First-principles data

According to r2SCAN meta-GGA, CuCdGaS3 (Cm) has an average electronic contribution to the dielectric constant of 7.17.

According to r2SCAN meta-GGA, Ra2EuB6O12 (R-3) has a main component Vzz of the EFG tensor at Ra of 25.9 ×10²¹ V/m², a ηQ(Ra) of 0.00, a main component Vzz of the EFG tensor at Eu of -16.0 ×10²¹ V/m², a ηQ(Eu) of 0.00, a Eu quadrupolar coupling magnitude of 350 MHz and a Eu NQR frequency ν_NQR (highest line) of 105 MHz.

At the r2SCAN+rVV10 level, TlSmS2 (R-3m) (at 300 K) shows a κL along a in a single 100 nm grain of 1.9 W/(m K), a b-axis lattice thermal conductivity of a single 100 nm grain of 1.9 W/(m K) and a c-axis κph within one 100 nm crystallite of 0.87 W/(m K).

According to LAK, FeLuSr2O6 (Fm-3m) (remark: not the ground state) has a magnetization M of 0.30 Bohr magnetons per atom.

According to r2SCAN meta-GGA, CuBiS (P1) has a density of states at the Fermi energy including spin-orbit interaction of 0.19 per eV per atom.

At the WC level, Hg3Ca3As2Sb (P-62m) (remark: doubtful: it includes the strain energy of another functional's geometry) shows an E_f of -0.66 eV atom⁻¹.

According to r2SCAN meta-GGA, RhSc6N4 (I4/mmm) has a resistivity ρ at 300 K of 15.6 μΩ-cm.

According to r2SCAN meta-GGA, Fe6Ge5 (C2/m) (remark: without LO-TO splitting) has a highest phonon wavenumber at q = 0 (without LO–TO splitting) of 326 cm⁻¹.